DFT results

formula  symmetry  method  resistivity ρ at 300 K [μΩ·cm]
Ca2Ni3Cu  R-3m  r2SCAN meta-GGA  22.0